First-principles data

## Mg30MnO32Sn in P4/mmm, no. 123
r²SCAN+U results
energy above hull (E_hull): 69 meV/atom
D_calc: 3.80 g/cm3
ΔE_f with SOC: -2.896 eV atom⁻¹

## CaMgO6Te2 in C2/c, no. 15
r²SCAN results
energy above hull (E_hull): 95 meV/atom
cohesive energy of the solid: 4.47 eV atom⁻¹
D_calc: 4.17 g/cm3
ΔE_f with SOC: -1.917 eV atom⁻¹

## Cr3Fe2Li4O16Ti3 in P1, no. 1
r²SCAN+U results
energy above hull (E_hull): 39 meV/atom
D_calc: 4.12 g/cm3

## AgNaPuSe3 in Cmcm, no. 63
r²SCAN+rVV10 results
energy above hull (E_hull): 35 meV/atom
cohesive energy of the solid: 3.87 eV atom⁻¹
D_calc: 6.78 g/cm3
ΔE_f with SOC: -1.189 eV atom⁻¹